First-principles data

With DFT-r2SCAN, we obtain for La(SeO₃)₂ in C2/c, #15 (remark: has imaginary modes) a most imaginary phonon frequency of -172 cm-1. With DFT-r2SCAN, we obtain for Fe₄RhPd₄ in I4/mmm, #139 a free-carrier plasma energy without interband screening of 5.55 eV, a smallest eigenvalue of the unscreened plasma frequency tensor of 5.39 eV, a Q_LSP (−ε′/ε″) at 633 nm of 0.17, a solar-weighted absorptance of an optically thick sample of 34 %, a light transmittance τv of a 10 nm layer of 15 % and a spectral width of the hyperbolic regime of 0.00 eV. With DFT-r2SCAN, we obtain for a Vac_In× center in wolframite InTaO₄ (in the indium-rich limit) an energy of formation with atoms fixed at their unrelaxed positions of 11.49 eV and a change in total magnetic moment of 1 Bohr magnetons. With DFT-r2SCAN, we obtain for NiIr2 in Cm a cell volume per atom of 13.3 Å³/atom.